Simulation summary

Calculations on Li4Cu2Te3 (P-3m1) with Meep, on r²SCAN+D4 with the gap of HSE06 yield a wire-grid extinction ratio at 248 nm of 39.4 dB and a wire-grid transmittance at 248 nm of 40 %.